Simulation summary

Task: estimate the GGA-PBEsol result for Hf2ZrVN4 in Pmm2 (on the lattice of Hf2ZrTaN4).
Answer: bulk resistivity at room temperature 56.5 μΩ cm

Q: What does r²SCAN with HSE06 band edges give for a vacancy on the oxygen sublattice in SrZr6O2F22 in P6_3mc (site 2b at 1/3 2/3 0.35) (remark: further charges may be stable; The perfect crystal gains by a distortion that a defect or a carrier set off in another calculation, so it is probably unstable at 0 K, and these numbers are for the undistorted form)?
A: The transition level ε(2+/0) measured from the VBM is 5.59 eV and the transition level ε(2+/0) measured down from the CBM is 1.19 eV.

Task: estimate the DD-RSH-CAM result for aluminum on the zinc site in Cu2ZnSiTeS3 in Cm.
Answer: transition level ε(1+/0) measured from the VBM 1.77 eV, transition level ε(1+/0) measured down from the CBM 0.39 eV, transition level ε(0/1−) measured from the VBM 1.88 eV and transition level ε(0/1−) measured down from the CBM 0.28 eV

Task: estimate the r²SCAN result for SrNb4O6 in P4/mmm.
Answer: bulk modulus 203 GPa

Task: estimate the r²SCAN result for half-Heusler ZrRhSb.
Answer: density of states effective mass for electrons 3.6 m_0, effective conduction band density of states (300 K) 1.7e+20 cm^-3, energy separation between the two lowest conduction bands 0.22 eV, effective hole mass 0.57 m_0, density-of-states mass m_d* for holes 1.9 m_0 and hole effective density of states (Nv) at room temperature 6.4e+19 cm^-3

Q: What does r²SCAN+rVV10 give for CsScP2Se3S4 in C2?
A: The electric field gradient V_zz at Cs is 4.21 ×10²¹ V/m², the electric field gradient asymmetry η at the cesium nucleus is 0.73, the magnitude of C_Q(Cs) is 0.349 MHz, the highest Cs NQR frequency is 0.071 MHz, the electric field gradient V_zz at Sc is 0.79 ×10²¹ V/m² and the electric field gradient asymmetry η at the scandium nucleus is 0.73.

Task: estimate the r²SCAN result for the (111) surface of Y2AgHg in Fm-3m.
Answer: E_surf 1.13 J m⁻²

Task: estimate the r²SCAN result for Ti5Sb in P-62m.
Answer: color coordinate L* 80, colour parameter a* 0.00, CIELAB b* 1 and C*_ab 1

Task: estimate the r²SCAN result for Li3NdBi2 in P-3m1.
Answer: onset of interband transitions 0.90 eV, solar energy absorption of an opaque layer 56 %, visible light transmission (VLT) through a 10 nm film 33 %, width of the hyperbolic frequency range 0.00 eV and interband ε_2 averaged over 800–2500 nm 6.2

Q: What does r²SCAN give for Pd6AuSn in P4/mmm?
A: The density of states at the Fermi level is 0.69 per eV per atom.

Q: What does r²SCAN+rVV10 with HSE06 band edges give for orthorhombic CaZrO3(010) deposited on double perovskite Ca3WO6(001)?
A: The barrier height for holes going from CaZrO3 to Ca3WO6 is 0.133 eV and the barrier height for electrons going from Ca3WO6 to CaZrO3 is 1.15 eV.

Task: estimate the r²SCAN+rVV10 result for SnSe(010) (Cmcm) with an orthorhombic LaOS(201) overlayer.
Answer: work of interfacial separation 0.57 J m⁻², closest atomic contact across the interface 2.14 angstrom and interface dipole potential step ΔV -0.76 eV